Computed values

Q: What does r²SCAN0 give for GaCl3 (space group C2/m)?
A: The unit cell volume (16 atoms) is 497.0 Å³ and the volume per atom is 31.06 Å³.

Q: What does MACE-MPA-0 (machine-learned potential) give for orthorhombic Ga2AlAsSb2 (space group F222, No. 22)?
A: The unit cell volume (24 atoms) is 538.3 Å³.

Task: estimate the PET-OMAD-S (machine-learned potential) result for tetragonal LaZnAlGaPb (space group P4mm, No. 99) (remark: doubtful: it relaxed to a cell whose proportions differ from the given one's by over 8%).
Answer: unit cell volume 457.8 Å³ and number of atoms in the cell 20

Task: estimate the PET-MAD-S 1.6+D3(BJ) (machine-learned potential) result for rhombohedral ScIn3GaN5 (space group R3m, No. 160).
Answer: unit cell volume (hexagonal axes, 30 atoms) 432.1 Å³

Q: What does DFT (PBEsol) give for Hf4BN2 (space group R-3m)?
A: The unit cell volume (hexagonal axes) is 287.7 Å³ and the number of atoms in the cell is 21.

Q: What does PBE0 give for cubic cobalt(II,III) sulfide (Co3S4) (space group Fd-3m, No. 227)?
A: The unit cell volume (56 atoms) is 871.9 Å³.

Q: What does MACE-MPA-0 (machine-learned potential) give for triclinic CsSeO4 (space group P-1, No. 2)?
A: The unit cell volume is 253.5 Å³, the number of formula units Z is 2 and the volume per atom is 21.13 Å³.

Q: What does DFT (PBE) give for LiF (space group Fm-3m)?
A: The unit cell volume (Z = 4) is 66.79 Å³.

Q: What does r2SCAN meta-GGA give for hexagonal Zr6BP2 (space group P-62m, No. 189)?
A: The unit cell volume is 162.0 Å³ and the number of atoms in the cell is 9.

Task: estimate the r2SCAN meta-GGA result for 2H-copper(I) gallium oxide (space group P6_3/mmc, No. 194).
Answer: unit cell volume (Z = 2) 88.40 Å³

Task: estimate the r2SCAN meta-GGA result for orthorhombic Rh4GeB (space group Pnma, No. 62).
Answer: unit cell volume (Z = 4) 302.9 Å³

Q: What does GFN1-xTB (tight binding) give for monoclinic Si7Ge (space group Cm, No. 8)?
A: The unit cell volume is 356.8 Å³ and the number of formula units Z is 2.

Task: estimate the rVV10 result for orthorhombic MgSn5O6 (space group Pmm2, No. 25).
Answer: unit cell volume (12 atoms) 223.2 Å³ and volume per atom 18.60 Å³

Task: estimate the HSE12 result for orthorhombic VWIrNi (space group Pmmm, No. 47).
Answer: unit cell volume 52.41 Å³ and number of atoms in the cell 4

Q: What does r2SCAN meta-GGA give for orthorhombic zirconium orthogermanate (ZrGeO4) (space group Cmmm, No. 65)?
A: The unit cell volume (12 atoms) is 133.3 Å³.

Task: estimate the r2SCAN meta-GGA result for monoclinic SrLaMgTaO6 (space group P2_1, No. 4).
Answer: unit cell volume 253.6 Å³ and number of atoms in the cell 20